Simulation summary

Within r²SCAN, H2NiPd in R-3m is found to have a density of 9.27 g/cm³, an energy above competing phases of 67 meV/atom, a cohesive energy of 3.35 eV/atom and a states at Fermi level of 0.33 per eV per atom.
hexagonal antiperovskite Ba3NNa was studied in r2SCAN+rVV10, where its density equals 3.49 g/cm³, its energy above competing phases equals -23 meV/atom, its cohesive energy equals 2.94 eV/atom and its states at Fermi level equals 0.68 per eV per atom.
Experimentally, BiK3 (P63/mmc) has a density of 2.98 g/cm³. Within r2SCAN+rVV10, BiK3 in P63/m is found to have a density of 2.60 g/cm³, an energy above competing phases of 60 meV/atom and a states at Fermi level of 0.07 per eV per atom.
KLa2O6Ta in P21/c was studied in r²SCAN, where its density equals 6.36 g/cm³ and its cohesive energy equals 6.66 eV/atom.
Within r²SCAN, Mo7Mn in Im-3m is found to have a density of 9.82 g/cm³, an energy above competing phases of 50 meV/atom, a cohesive energy of 5.28 eV/atom and a states at Fermi level of 0.57 per eV per atom.
Within r²SCAN, CaLiN in P63/mmc is found to have a density of 2.78 g/cm³, an energy above competing phases of 79 meV/atom and a cohesive energy of 3.51 eV/atom.
Within r²SCAN, As2NaSn2 in R-3m is found to have a density of 5.25 g/cm³, an energy above competing phases of -12 meV/atom, a cohesive energy of 2.98 eV/atom and a states at Fermi level of 0.30 per eV per atom.
CsCuF4 in P4/mmm was studied in r²SCAN, where its density equals 4.79 g/cm³ and its cohesive energy equals 3.55 eV/atom.